First-principles data

According to PBE, trigonal In₃Te₂S in P3̄m1 has a cell volume of 170.5 Å³ and a number of formula units Z of 1. According to r2SCAN, monoclinic NbAu in P2₁/m has a cell volume of 70.73 Å³ and a number of formula units Z of 2. According to vdW-DF2, CdBiO2F in P21/m has a volume of the unit cell of 186.1 Å³ and a number of formula units Z of 2. At the PBEsol level, orthorhombic Ba₃Sr₅Ca₂Zn₂ in Imm2 shows a volume of the unit cell of 1039 Å³, a number of formula units Z of 2 and a volume per atom of 43.30 Å³. At the r2SCAN level, rhombohedral Nb₂Ru₃Ge₂ in R3m shows a unit cell volume (hexagonal axes, Z = 3) of 332.8 Å³. At the SevenNet-0 (machine-learned potential) level, orthorhombic LiLaMgP₂ in Pmmm (remark: doubtful: it relaxed to a cell whose proportions differ from the given one's by over 8%) shows a volume of the unit cell of 99.67 Å³, a number of atoms in the cell of 5 and a volume per atom of 19.93 Å³. According to BEEF-vdW, tetragonal HfTa₄MoSi₄ in P4/m has a cell volume V of 159.2 Å³ and a number of atoms in the cell of 10. At the r2SCAN level, Zr2Al3Si in P63/mmc shows a unit cell volume (Z = 2) of 203.2 Å³. According to B3LYP, rock-salt NaBr in Fm-3m has a conventional cell volume (8 atoms) of 221.9 Å³. At the HSE06 level, rhombohedral Hf₂NbMo₃ in R3̄m shows a volume of the unit cell (hexagonal axes, Z = 3) of 328.3 Å³ and a volume per atom of 18.24 Å³. At the PBE level, Ag2ZnPbS4 in I-42m shows a unit cell volume of 389.7 Å³ and a number of atoms in the cell of 16. According to HSE06, monoclinic BaSrGeS₄ in P2₁/m has a cell volume of 376.2 Å³ and a number of formula units Z of 2. At the LDA level, hexagonal SbNbP₂Cl₂ in P6̄m2 shows a unit cell volume (Z = 1) of 116.5 Å³ and a volume per atom of 19.42 Å³. According to HSE06, orthorhombic Ti₂HfIn in Cmmm has a cell volume V (8 atoms) of 156.2 Å³ and a volume per atom of 19.52 Å³. According to HSEsol, monoclinic Pm₃₁ZnN₃₁S in Cm has a volume of the unit cell (128 atoms) of 2081 Å³ and a volume per atom of 16.26 Å³. According to PET-OMat-S (machine-learned potential), tetragonal B₄P₂BiSb in P4̄m2 has a unit cell volume (Z = 1) of 122.5 Å³. According to r2SCAN, monoclinic Cs₃RbTlAl₃S₈ in Cc has a unit cell volume (64 atoms) of 1857 Å³. At the r2SCAN+rVV10 level, wurtzite gallium monoarsenide in P6₃mc shows a unit-cell volume of 90.00 Å³ and a number of atoms in the cell of 4. At the MACE-MPA-0 (machine-learned potential) level, rhombohedral Ba₃IrMn₂O₉ in R3m shows a volume of the conventional unit cell (hexagonal axes) of 646.9 Å³ and a number of formula units Z of 3. At the PET-OMat-S (machine-learned potential) level, trigonal Al₂B₂N₃As in P3m1 shows a unit cell volume (8 atoms) of 83.59 Å³. At the PET-OMAD-S (machine-learned potential) level, α-stannous telluride shows a volume of the conventional unit cell (hexagonal axes, Z = 3) of 185.8 Å³. According to r2SCAN+rVV10, rhombohedral Ag₂PbSnCl₆ in R3 has a cell volume V (hexagonal axes, 30 atoms) of 802.5 Å³. According to r2SCAN, Fe2Ga2GeN5 in P1 has a unit cell volume of 113.9 Å³ and a number of formula units Z of 1. At the PET-OMat-S (machine-learned potential) level, Cu3AsS4 in P-43m shows a unit-cell volume of 187.9 Å³ and a number of atoms in the cell of 8. According to r2SCAN, trigonal Pt₂Ni₃Pb₄ in P3m1 has a unit cell volume of 171.1 Å³ and a number of atoms in the cell of 9. At the r2SCAN+rVV10 level, trigonal Bi₂IrSe₅ in P3̄m1 shows a unit cell volume of 205.2 Å³, a number of atoms in the cell of 8 and a volume per atom of 25.65 Å³. According to r2SCAN, hexagonal NbP (niobium monophosphide) in P6̄m2 has a unit-cell volume (Z = 1) of 31.96 Å³. According to rev-vdW-DF2, hexagonal Al₂SbBr in P6̄m2 has a cell volume (Z = 2) of 234.9 Å³. At the HSEsol level, tetragonal In₄SbPBi₂ in I4̄ shows a cell volume V of 525.4 Å³, a number of formula units Z of 2 and a volume per atom of 32.84 Å³. According to rMS-RPBEl, hexagonal CaIrAs in P6̄m2 has a volume of the conventional unit cell of 65.25 Å³, a number of atoms in the cell of 3 and a volume per atom of 21.75 Å³. At the HSE06 level, trigonal Ba₂CaBi₂ in P3̄m1 shows a unit cell volume of 216.0 Å³, a number of atoms in the cell of 5 and a volume per atom of 43.19 Å³. According to LDA, cubic Ba₂ZnTeO₆ in Fm3̄m has a unit cell volume (40 atoms) of 515.5 Å³.